Formula & Symmetry & Case & Functional & Work function [eV] \\
\hline
Zr$_{5}$Te$_{8}$ (001) & C2/m, no. 12 & 2 Te termination above Zr & r²SCAN+rVV10 & 4.32 \\
Y$_{3}$NiSn$_{5}$ (10$\bar{1}$0) & P$\bar{6}$2m, no. 189 & film 13.3 angstroms in thickness & DFT-HSE06 & 3.29 \\
Sc$_{5}$Pt$_{4}$Ga (110) & P4/mmm, no. 123 & film 7.0 angstroms in thickness & vdW-DF-C09 & 3.48 \\
ZrTaSi (100) & P4/nmm, no. 129 & film 5.7 angstroms in thickness & HISS & 4.08 \\
Cu$_{2}$ZnSnTe$_{3}$Se (010) & Cm, no. 8 & ZnSnTeSe termination above CuTe & r²SCAN+rVV10 & 5.19 \\
Zr$_{5}$Al$_{3}$N (21$\bar{3}$0) & P6$_{3}$/mcm, no. 193 & - & DFT-PBEsol & 4.42 \\
MgYAu$_{4}$Zn$_{2}$ & - & (11$\bar{2}$0)-oriented slab, ca. 9 Å thick & DFT-r2SCAN & 4.23 \\
GaSi$_{64}$ (110) & P$\bar{4}$3m, no. 215 & a half layer of Si termination above 16 Si and 16 Si & DFT-r2SCAN & 5.07 \\
YIrSi (100) & Pnma, no. 62 & 2 Y termination above Ir & DFT-r2SCAN & 3.20 \\
Sc2TaRu3 & Cmmm & (110) surface, ending in half a plane of Sc over Ru and Sc & DFT-r2SCAN & 3.52 \\
Ba$_{2}$MgGa$_{3}$Al$_{4}$ (112) & P$\bar{4}$m2, no. 115 & GaAl termination above Ba$_{2}$MgGaAl$_{2}$ & DFT-r2SCAN & 3.48 \\
Os$_{2}$TaAl (01$\bar{1}$8) & P$\bar{3}$m1, no. 164 & - & DFT-r2SCAN & 4.82 \\